{"compound": "Ni₂Cs₃O₅", "space_group": "Cm", "method": "r²SCAN+U", "unit-cell volume (20 atoms) [Å³]": 477.2}
{"compound": "InSnSb", "space_group": "P3m1", "method": "r²SCAN", "unit cell volume [Å³]": 87.79, "number of formula units Z": 1}
{"compound": "C₅H₆OS", "space_group": "P2₁2₁2₁", "method": "r²SCAN+rVV10", "cell volume (52 atoms) [Å³]": 522.6, "volume per atom [Å³]": 10.05}
{"compound": "MgHg2Te3", "space_group": "I-4m2", "method": "PBE", "volume of the conventional unit cell (Z = 2) [Å³]": 431.2, "volume per atom [Å³]": 35.93}
{"compound": "InZn₂Os₂", "space_group": "I4/mmm", "method": "r²SCAN", "volume of the unit cell [Å³]": 148.7, "number of atoms in the cell": 10}
{"compound": "In₂TlRbCl₄", "space_group": "P2/m", "method": "SevenNet-0 (machine-learned potential)", "cell volume (Z = 1) [Å³]": 274.1}
{"compound": "NiYGe", "space_group": "Pnma", "method": "PBE", "volume of the unit cell [Å³]": 214.9, "number of formula units Z": 4}
{"compound": "ZnMgO₂", "space_group": "Pmc2₁", "method": "PET-OMat-S+D3(BJ) (machine-learned potential)", "volume of the conventional unit cell [Å³]": 96.09, "number of formula units Z": 2}
{"compound": "Au₅Pd", "space_group": "P2/m", "method": "EAM (force field)", "conventional cell volume [Å³]": 99.53, "number of atoms in the cell": 6, "volume per atom [Å³]": 16.59}
{"compound": "Sn₄Cu₅Ni₂Sb₄", "space_group": "P-3m1", "method": "r²SCAN", "cell volume V (15 atoms) [Å³]": 285.0}
{"compound": "Cs2SnGeF2Br4", "space_group": "Pm", "method": "r²SCANh+SOC", "conventional cell volume [Å³]": 309.8, "number of formula units Z": 1}
{"compound": "Ni₈Co₈Hf₆P₇", "space_group": "Fm-3m", "method": "PBE", "cell volume (116 atoms) [Å³]": 1418}
{"compound": "HfGe2", "space_group": "Fddd", "method": "HSE06", "unit cell volume [Å³]": 422.4, "number of atoms in the cell": 24, "volume per atom [Å³]": 17.60}
{"compound": "PbBa₅P₂", "space_group": "I4/mcm", "method": "r²SCAN+rVV10", "unit cell volume [Å³]": 1223, "number of formula units Z": 4}
{"compound": "NbTaGe", "space_group": "P3m1", "method": "rVV10", "unit cell volume (3 atoms) [Å³]": 56.81}
{"compound": "chlorotrifluoromethane (CClF₃)", "space_group": "Cmc2₁", "method": "HSE06+D3", "remark": "doubtful: two programs disagree under rVV10", "volume of the unit cell (20 atoms) [Å³]": 337.6}
{"compound": "W₈NiBa₇O₃₂", "space_group": "P1", "method": "B3LYP", "conventional cell volume [Å³]": 833.8, "number of formula units Z": 1}
{"compound": "ZnMg₃Te₄", "space_group": "P-43m", "method": "PET-OMat-S (machine-learned potential)", "unit cell volume [Å³]": 266.5, "number of formula units Z": 1}
{"compound": "In₅Sb₃Te₃", "space_group": "Pmm2", "method": "rMS-RPBEl", "cell volume (11 atoms) [Å³]": 418.7}
{"compound": "double perovskite OsFeCa₂O₆", "method": "r²SCAN", "cell volume [Å³]": 226.8, "number of atoms in the cell": 20}
{"compound": "RbH2PO4", "space_group": "P21/m", "method": "PBE", "unit cell volume (Z = 2) [Å³]": 226.1}
{"compound": "CSiO4", "space_group": "F-43m", "method": "PBEsol", "volume of the unit cell [Å³]": 321.1, "number of atoms in the cell": 24}
{"compound": "AlGa₂As₂Sb", "space_group": "P3m1", "method": "MACE-MPA-0 (machine-learned potential)", "cell volume V (6 atoms) [Å³]": 152.4}
{"compound": "BiSbO₃", "space_group": "Imma", "method": "r²SCAN", "unit cell volume (40 atoms) [Å³]": 716.8}
{"compound": "Fe₂SrAsP", "space_group": "I4mm", "method": "r²SCAN", "unit-cell volume (10 atoms) [Å³]": 188.7}
{"compound": "GaAl2P3", "space_group": "Cmc21", "method": "r²SCAN", "volume of the unit cell (24 atoms) [Å³]": 491.3}
{"compound": "PtTaGe", "space_group": "Pnma", "method": "HSE06", "unit cell volume [Å³]": 190.5, "number of atoms in the cell": 12}
{"compound": "SrZrO3", "space_group": "P21/c", "method": "r²SCAN", "unit cell volume [Å³]": 306.2, "number of formula units Z": 4, "volume per atom [Å³]": 15.31}
{"compound": "RuTi₂Hf", "space_group": "P4/mmm", "method": "TM", "conventional cell volume (Z = 1) [Å³]": 66.96}
{"compound": "AgIrMg₄Ge₂", "space_group": "P-6m2", "method": "LDA", "unit cell volume (Z = 1) [Å³]": 141.6}
{"compound": "Ni₂LaGe", "space_group": "Cmcm", "method": "r²SCAN", "cell volume (16 atoms) [Å³]": 286.2, "volume per atom [Å³]": 17.89}
{"compound": "TaYBr₇Cl", "space_group": "P1", "method": "SevenNet-l3i5+D3(BJ) (machine-learned potential)", "unit-cell volume [Å³]": 320.7, "number of formula units Z": 1, "volume per atom [Å³]": 32.07}